formula	space group	functional	remark	excess enthalpy over a mechanical mixture of C2/m TaAs₂ and C2/m TaP₂ [meV per atom]
Ta₄As₃P₅	P1	M06-SX	doubtful: it includes the strain energy of another functional's geometry	9.460